Simulation summary

Co2TiSc2 (C2/c) was studied in r2SCAN meta-GGA, where its average net Bader charge per Sc atom equals 1.46 e, its average net Bader charge per Ti atom equals 0.76 e and its average net Bader charge per Co atom equals -1.84 e.

Within r²SCAN+rVV10, Ge2SbTe4 (C2/m) is found to have an average net Bader charge per Ge atom of 0.43 e, an average net Bader charge per Sb atom of 0.58 e and an average net Bader charge per Te atom of -0.36 e.